Calculations on GaAlNP (P3m1) with DFT (PBEsol) yield an incompressibility of 115 GPa. With r2SCAN meta-GGA, we obtain for trigonal La3Sb2S (P-3m1) an incompressibility of 62 GPa. Calculations on orthorhombic Ba2CuTeO6 (Cmc21) with r²SCAN+U yield an incompressibility of 94 GPa. Calculations on hexagonal Gd3MnGaS7 (P63) with r2SCAN meta-GGA yield an incompressibility of 62 GPa. With r2SCAN meta-GGA, we obtain for TmBi2O4Cl (P4/mmm) an incompressibility of 80 GPa. Calculations on 6H hexagonal perovskite Ba3Cr2MoO9 with r²SCAN+U yield an incompressibility of 140 GPa. With r2SCAN meta-GGA, we obtain for La2MgIr3Ge4 (P-4m2) an incompressibility of 130 GPa. Calculations on monoclinic CaRuSi2 (P21/m) with r2SCAN meta-GGA yield an incompressibility of 116 GPa. Calculations on tetragonal Zr9TiIn2 (P4/mmm) with r2SCAN meta-GGA yield an incompressibility of 99 GPa. With r2SCAN meta-GGA, we obtain for orthorhombic Sc4As3Te (Cmmm) an incompressibility of 86 GPa. Calculations on rhombohedral SrMnF6 (R-3) with r²SCAN+U yield an incompressibility of 16 GPa. With PET-OMat-S (machine-learned potential), we obtain for orthorhombic TaCoSi (Pnma) an incompressibility of 223 GPa. Calculations on Ca4MgAl10C10 (R3m) with r2SCAN meta-GGA yield an incompressibility of 133 GPa. Calculations on monoclinic KAlP4O12 (C2/m) with r2SCAN meta-GGA yield an incompressibility of 51 GPa. With r²SCAN+U, we obtain for triclinic Ni2SbO3 (P-1) an incompressibility of 93 GPa. With r²SCAN+rVV10, we obtain for Cu2GeTe3 (Cc) an incompressibility of 58 GPa. With r2SCAN meta-GGA, we obtain for tetragonal Y5Au4In (P4/mmm) an incompressibility of 85 GPa. Calculations on tetragonal PuCl4F (I4/m) with r²SCAN+rVV10 yield an incompressibility of 16 GPa. With r²SCAN+rVV10, we obtain for hexagonal CaHg3 (P63/mmc) an incompressibility of 50 GPa. With r²SCAN+rVV10, we obtain for Y2Au2Sn (P42/mnm) an incompressibility of 90 GPa. Calculations on W3MnB4 (Pmm2) with r2SCAN meta-GGA yield an incompressibility of 318 GPa. Calculations on hexagonal HoNi4B (P6/mmm) with r2SCAN meta-GGA yield an incompressibility of 179 GPa. With r²SCAN+rVV10, we obtain for tetragonal CaPdF4 (I4/mcm) an incompressibility of 91 GPa. Calculations on rhombohedral zinc silicon nitride (R3m) with SevenNet-l3i5+D3(BJ) (machine-learned potential) yield an incompressibility of 197 GPa.